First-principles data

monoclinic TeI (space group C2/m) was studied in r2SCAN+rVV10, where its unit cell volume equals 643.5 Å³ and its number of formula units Z equals 8.
Rb2Pt (space group Fm-3m) was studied in PET-MAD-S 1.6+D3(BJ) (machine-learned potential), where its unit cell volume (Z = 4) equals 462.1 Å³ and its volume per atom equals 38.51 Å³.
Within PBEsol, cubic yttrium neptunium hydride YNp3H8 (space group Pm-3m) is found to have a unit cell volume of 137.6 Å³ and a number of atoms in the cell of 12.
Within r2SCAN0, monoclinic KCu4AsS4 (space group P2_1) is found to have a unit cell volume (20 atoms) of 393.2 Å³.
Bi2TiAlO6 (space group P4/mmm) was studied in PBE, where its unit cell volume (10 atoms) equals 117.8 Å³.
Within MACE-MPA-0 (machine-learned potential), monoclinic Fe2Rh4Pt3 intermetallic (space group C2/m) (remark: not the ground state) is found to have a unit cell volume (Z = 2) of 257.6 Å³.
triclinic C20H22MnN12O4 (space group P-1) was studied in r2SCAN+rVV10, where its unit cell volume equals 546.9 Å³ and its number of formula units Z equals 1.
Within GFN1-xTB (tight binding), monoclinic ruthenium nickel silicide RuNi3Si4 (space group Pm) is found to have a unit cell volume (8 atoms) of 113.2 Å³ and a volume per atom of 14.15 Å³.